{"compound": "Bi2Ge3Te6", "space_group": "R3m", "system": "electrons", "method": "HSE06 + spin-orbit coupling", "Seebeck coefficient (1e+18 cm⁻³ doping, 900 K) [μV K⁻¹]": -20, "Seebeck coefficient (1e+20 cm⁻³ doping, 900 K) [μV K⁻¹]": -41, "Seebeck coefficient (1e+21 cm⁻³ doping, 900 K) [μV K⁻¹]": -68}
{"compound": "InNbO3", "space_group": "R-3, rhombohedral", "system": "hole carriers", "method": "r2SCAN + spin-orbit coupling", "remark": "The undoped crystal's own electrons and holes change the coefficient by 10 μV/K or more up to 10¹⁸ per cm³ at 900 K, and the second set's often at heavier doping and lower temperature too. Those values hang on the gap, and on giving electrons and holes the same relaxation time. r2SCAN usually makes a gap too narrow. HSE06 gives these bands a gap of 1.53 eV", "Seebeck coefficient (1e+18 cm⁻³ doping, 900 K) [μV K⁻¹]": 523, "Seebeck coefficient (1e+19 cm⁻³ doping, 900 K) [μV K⁻¹]": 371, "Seebeck coefficient (1e+20 cm⁻³ doping, 900 K) [μV K⁻¹]": 186, "Seebeck coefficient (1e+21 cm⁻³ doping, 900 K) [μV K⁻¹]": 59}
{"compound": "CaF5In", "space_group": "C2/c, monoclinic", "system": "hole carriers", "method": "r2SCAN + spin-orbit coupling", "remark": "The holes are so heavy that they may hop rather than move in bands, which the calculation assumes", "Seebeck coefficient (1e+18 cm⁻³ doping, 900 K) [μV K⁻¹]": 868, "Seebeck coefficient (1e+19 cm⁻³ doping, 900 K) [μV K⁻¹]": 670, "Seebeck coefficient (1e+20 cm⁻³ doping, 900 K) [μV K⁻¹]": 472, "Seebeck coefficient (1e+21 cm⁻³ doping, 900 K) [μV K⁻¹]": 275}
{"compound": "NaAlGe", "space_group": "P4/nmm", "system": "electrons", "method": "r2SCAN + spin-orbit coupling", "remark": "The undoped crystal's own electrons and holes change the coefficient by 10 μV/K or more up to 10²⁰ per cm³ at 300 K, up to 10²⁰ at 600 K and up to 10²⁰ at 900 K, and the second set's often at heavier doping and lower temperature too. Those values, of which some even have their sign reversed, hang on the overlap, and on giving electrons and holes the same relaxation time. r2SCAN can close a real gap. HSE06 gives these bands no gap", "Seebeck coefficient (1e+18 cm⁻³ doping, 900 K) [μV K⁻¹]": 50, "Seebeck coefficient (1e+19 cm⁻³ doping, 900 K) [μV K⁻¹]": 49, "Seebeck coefficient (1e+20 cm⁻³ doping, 900 K) [μV K⁻¹]": 37, "Seebeck coefficient (1e+21 cm⁻³ doping, 900 K) [μV K⁻¹]": -79}
{"compound": "Sr4ZrTi3O12", "space_group": "Pmmm", "system": "holes", "method": "r2SCAN + spin-orbit coupling", "Seebeck coefficient (1e+18 cm⁻³ doping, 900 K) [μV K⁻¹]": 835, "Seebeck coefficient (1e+19 cm⁻³ doping, 900 K) [μV K⁻¹]": 637, "Seebeck coefficient (1e+20 cm⁻³ doping, 900 K) [μV K⁻¹]": 438, "Seebeck coefficient (1e+21 cm⁻³ doping, 900 K) [μV K⁻¹]": 242}
{"compound": "ScInO3", "space_group": "P63/mmc", "system": "holes", "method": "r2SCAN + spin-orbit coupling", "Seebeck coefficient (1e+18 cm⁻³ doping, 900 K) [μV K⁻¹]": 888, "Seebeck coefficient (1e+19 cm⁻³ doping, 900 K) [μV K⁻¹]": 690, "Seebeck coefficient (1e+20 cm⁻³ doping, 900 K) [μV K⁻¹]": 491, "Seebeck coefficient (1e+21 cm⁻³ doping, 900 K) [μV K⁻¹]": 294}
{"compound": "Ga2Ge2O7", "space_group": "P21/c, monoclinic", "system": "hole carriers", "method": "HSE06 + spin-orbit coupling", "Seebeck coefficient (1e+18 cm⁻³ doping, 900 K) [μV K⁻¹]": 862, "Seebeck coefficient (1e+19 cm⁻³ doping, 900 K) [μV K⁻¹]": 664, "Seebeck coefficient (1e+20 cm⁻³ doping, 900 K) [μV K⁻¹]": 465, "Seebeck coefficient (1e+21 cm⁻³ doping, 900 K) [μV K⁻¹]": 266}
{"compound": "ordered CaZr0.5Ti0.5O3", "space_group": "P21/c, monoclinic", "system": "mobile electrons", "method": "r2SCAN + spin-orbit coupling", "Seebeck coefficient (1e+18 cm⁻³ doping, 900 K) [μV K⁻¹]": -796, "Seebeck coefficient (1e+19 cm⁻³ doping, 900 K) [μV K⁻¹]": -597, "Seebeck coefficient (1e+20 cm⁻³ doping, 900 K) [μV K⁻¹]": -400, "Seebeck coefficient (1e+21 cm⁻³ doping, 900 K) [μV K⁻¹]": -207}
{"compound": "BeP2", "space_group": "P21/c, monoclinic", "system": "mobile electrons", "method": "r2SCAN + spin-orbit coupling", "Seebeck coefficient (1e+18 cm⁻³ doping, 900 K) [μV K⁻¹]": -652, "Seebeck coefficient (1e+19 cm⁻³ doping, 900 K) [μV K⁻¹]": -463, "Seebeck coefficient (1e+20 cm⁻³ doping, 900 K) [μV K⁻¹]": -270, "Seebeck coefficient (1e+21 cm⁻³ doping, 900 K) [μV K⁻¹]": -110}
{"compound": "ordered GeSe0.75S0.25", "space_group": "Pmn21, orthorhombic", "system": "mobile electrons", "method": "HSE06 + spin-orbit coupling", "Seebeck coefficient (1e+18 cm⁻³ doping, 900 K) [μV K⁻¹]": -650, "Seebeck coefficient (1e+19 cm⁻³ doping, 900 K) [μV K⁻¹]": -487, "Seebeck coefficient (1e+20 cm⁻³ doping, 900 K) [μV K⁻¹]": -296, "Seebeck coefficient (1e+21 cm⁻³ doping, 900 K) [μV K⁻¹]": -134}
{"compound": "O4Y2Zn", "space_group": "C2/m, monoclinic", "system": "hole carriers", "method": "HSE06 + spin-orbit coupling", "Seebeck coefficient (1e+18 cm⁻³ doping, 900 K) [μV K⁻¹]": 754, "Seebeck coefficient (1e+19 cm⁻³ doping, 900 K) [μV K⁻¹]": 556, "Seebeck coefficient (1e+20 cm⁻³ doping, 900 K) [μV K⁻¹]": 359, "Seebeck coefficient (1e+21 cm⁻³ doping, 900 K) [μV K⁻¹]": 180}
{"compound": "ZrC5H5Br3", "space_group": "P-1, triclinic", "system": "hole carriers", "method": "HSE06 + spin-orbit coupling", "Seebeck coefficient (1e+18 cm⁻³ doping, 900 K) [μV K⁻¹]": 722, "Seebeck coefficient (1e+19 cm⁻³ doping, 900 K) [μV K⁻¹]": 523, "Seebeck coefficient (1e+20 cm⁻³ doping, 900 K) [μV K⁻¹]": 325, "Seebeck coefficient (1e+21 cm⁻³ doping, 900 K) [μV K⁻¹]": 130}
{"compound": "O5Se2Sr", "space_group": "P-1, triclinic", "system": "mobile electrons", "method": "r2SCAN + spin-orbit coupling", "Seebeck coefficient (1e+18 cm⁻³ doping, 900 K) [μV K⁻¹]": -754, "Seebeck coefficient (1e+19 cm⁻³ doping, 900 K) [μV K⁻¹]": -556, "Seebeck coefficient (1e+20 cm⁻³ doping, 900 K) [μV K⁻¹]": -357, "Seebeck coefficient (1e+21 cm⁻³ doping, 900 K) [μV K⁻¹]": -158}
{"compound": "RbF·H2O", "space_group": "Pnma, orthorhombic", "system": "hole carriers", "method": "r2SCAN + spin-orbit coupling", "remark": "The holes are so heavy that they may hop rather than move in bands, which the calculation assumes", "Seebeck coefficient (1e+18 cm⁻³ doping, 900 K) [μV K⁻¹]": 883, "Seebeck coefficient (1e+19 cm⁻³ doping, 900 K) [μV K⁻¹]": 685, "Seebeck coefficient (1e+20 cm⁻³ doping, 900 K) [μV K⁻¹]": 486, "Seebeck coefficient (1e+21 cm⁻³ doping, 900 K) [μV K⁻¹]": 287}
{"compound": "C16H6O8Pb2", "space_group": "C2/m", "system": "electrons", "method": "r2SCAN + spin-orbit coupling", "Seebeck coefficient (1e+18 cm⁻³ doping, 900 K) [μV K⁻¹]": -693, "Seebeck coefficient (1e+19 cm⁻³ doping, 900 K) [μV K⁻¹]": -495, "Seebeck coefficient (1e+20 cm⁻³ doping, 900 K) [μV K⁻¹]": -299, "Seebeck coefficient (1e+21 cm⁻³ doping, 900 K) [μV K⁻¹]": -119}
{"compound": "Ba2BiSbS5", "space_group": "Cmc21", "system": "electrons", "method": "r2SCAN + spin-orbit coupling", "remark": "The undoped crystal's own electrons and holes change the coefficient by 10 μV/K or more up to 10¹⁹ per cm³ at 300 K, up to 10²⁰ at 600 K and up to 10²⁰ at 900 K, and the second set's often at heavier doping and lower temperature too. Those values, of which some even have their sign reversed, hang on the gap, and on giving electrons and holes the same relaxation time. r2SCAN can close a real gap. HSE06 gives these bands a gap of 0.22 eV", "Seebeck coefficient (1e+18 cm⁻³ doping, 900 K) [μV K⁻¹]": 26, "Seebeck coefficient (1e+20 cm⁻³ doping, 900 K) [μV K⁻¹]": -39, "Seebeck coefficient (1e+21 cm⁻³ doping, 900 K) [μV K⁻¹]": -76}